Calculated properties

With r²SCAN, we obtain for lead zirconate (space group Amm2) an EFG V_zz (Pb) of -25.0 ×10²¹ V/m², a η_Q(Pb) of 0.64, an EFG V_zz (Zr) of 2.16 ×10²¹ V/m², a η_Q(Zr) of 0.75, an abs(C_Q) for Zr of 9.21 MHz and a position of the highest-frequency peak in the zirconium NQR spectrum of 2.54 MHz.
Calculations on the lanthanum cobalt ruthenium boride LaCoRuB₂ (space group I4̄m2) with r²SCAN yield an EFG V_zz (La) of -23.8 ×10²¹ V/m², a η_Q(La) of 0.00, an abs(C_Q) for La of 119 MHz, a position of the highest-frequency peak in the lanthanum NQR spectrum of 25.4 MHz, an EFG V_zz (Co) of 3.96 ×10²¹ V/m² and a η_Q(Co) of 0.00.
Calculations on the lead nickel fluoride PbNiF₆ (space group R3̄) with r²SCAN+U yield an EFG V_zz (Pb) of -2.27 ×10²¹ V/m², a η_Q(Pb) of 0.01, an EFG V_zz (Ni) of -0.27 ×10²¹ V/m², a η_Q(Ni) of 0.16, an abs(C_Q) for Ni of 1.05 MHz and a position of the highest-frequency peak in the nickel NQR spectrum of 0.526 MHz.
With r²SCAN, we obtain for Pt₃Zn₂Ga intermetallic (space group P3̄m1) an EFG V_zz (Zn) of -0.20 ×10²¹ V/m², a η_Q(Zn) of 0.00, an abs(C_Q) for Zn of 0.601 MHz, a position of the highest-frequency peak in the zinc NQR spectrum of 0.180 MHz, an EFG V_zz (Ga) of 1.03 ×10²¹ V/m² and a η_Q(Ga) of 0.00.
Calculations on Nb₂CSe₂ (space group R3̄m) with r²SCAN+rVV10 yield an EFG V_zz (Nb) of -2.49 ×10²¹ V/m², a η_Q(Nb) of 0.00, an abs(C_Q) for Nb of 19.3 MHz, a position of the highest-frequency peak in the niobium NQR spectrum of 3.22 MHz, an EFG V_zz (C) of 0.22 ×10²¹ V/m² and a η_Q(C) of 0.00.
Calculations on Ca₂PtZn intermetallic (space group Amm2) with r²SCAN yield an EFG V_zz (Zn) of 5.75 ×10²¹ V/m², a η_Q(Zn) of 0.98, an abs(C_Q) for Zn of 17.0 MHz and a position of the highest-frequency peak in the zinc NQR spectrum of 4.50 MHz.
Calculations on YMnTeO₆ (space group C2/c) with r²SCAN+U yield an EFG V_zz (Y) of -6.09 ×10²¹ V/m², a η_Q(Y) of 0.26, an EFG V_zz (Mn) of -5.41 ×10²¹ V/m², a η_Q(Mn) of 0.39, an abs(C_Q) for Mn of 43.1 MHz and a position of the highest-frequency peak in the manganese NQR spectrum of 12.6 MHz.
Calculations on the lanthanum copper gallium selenide La₃CuGaSe₇ (space group P6₃) with r²SCAN+rVV10 yield an EFG V_zz (La) of 6.80 ×10²¹ V/m², a η_Q(La) of 0.85, an abs(C_Q) for La of 33.9 MHz, a position of the highest-frequency peak in the lanthanum NQR spectrum of 6.69 MHz, an EFG V_zz (Cu) of 3.95 ×10²¹ V/m² and a η_Q(Cu) of 0.00.